Computed values

compound; space group; method; result
Ba3PdBi; P21/m; r²SCAN+rVV10; "occupation n_5p per Ba atom 6.0; EF-referenced center of mass of the occupied Ba 5p partial DOS -14.36 eV; occupation n_4d per Pd atom 9.7; EF-referenced center of mass of the occupied Pd 4d partial DOS -2.88 eV; occupation n_6s per Bi atom 1.9; EF-referenced center of mass of the occupied Bi 6s partial DOS -10.32 eV"
hexagonal AlPtZr; P6̄2m; r²SCAN; "unscreened plasma energy ħω_pl 3.3 eV; rms Fermi velocity 0.35 ×10⁶ m/s; electronic density of states N(EF) for both spin directions 0.60 per eV per atom; EPC constant λ 0.55; electron–phonon transport coupling constant λtr 0.56; energy below which phonons contribute 50% of the transport coupling constant λtr 13 meV"
orthorhombic GaMo₅Nb₆; Immm; r²SCAN; "partial DOS of Nb 4d states at EF per eV and Nb atom 0.48; partial DOS of Mo 4d states at EF per eV and Mo atom 0.49; partial DOS of Ga 4s states at EF per eV and Ga atom 0.047; partial DOS of Ga 4p states at EF per eV and Ga atom 0.24"
trigonal La₃CO₂; P3̄m1; r²SCAN; "interband contribution to ε2 at 0.5 eV 28; interband contribution to ε2 at 0.75 eV 11; interband contribution to ε2 at 1 eV 3.5; interband contribution to ε2 at 1.25 eV 3.2; interband contribution to ε2 at 1.5 eV 3.2; interband contribution to ε2 at 2 eV 3.6"
GeAt2; P-3m1; r²SCAN+rVV10; "energy per unit area required to peel a layer from the bulk 15.5 meV Å⁻²; exfoliation energy 84 meV/atom; single-layer ionisation potential 5.57 eV"
rhombohedral PuTl₂RbI₆; R3; r²SCAN+U; "energy above the ground-state hull 22 meV/atom; density 4.98 g/cc"
Sc5Pd2; Ibam; r²SCAN; product of resistivity and electron mean free path along the least favourable axis 38.7 ×10⁻¹⁶ Ω m²
tetragonal NiRuCaSi₂; I4̄m2; MACE-MPA-0 (machine-learned potential); volume 16.3 Å^3/atom
cubic CaBa₂TeO₆; Fm3̄m; r²SCAN; "Ba root mean square displacement (1D RMSD) at 0 K 0.037 angstrom; Ca root mean square displacement (1D RMSD) at 0 K 0.042 angstrom; Te root mean square displacement (1D RMSD) at 0 K 0.027 angstrom; O root mean square displacement (1D RMSD) at 0 K 0.063 angstrom"
monoclinic Pd₆BAs₂; P2₁/c; r²SCAN; "As NQCC (absolute value) 23.2 MHz; As NQR frequency ν_NQR (highest line) 12.5 MHz"
monoclinic magnesium amidoborane monoammoniate; P2₁/c; HSE06; theoretical E_gap 6.59 eV
orthorhombic In₄N₃Sb; Pmm2; PBEsol; lowest zone-center optical phonon frequency (negative if imaginary) 51.99 cm^-1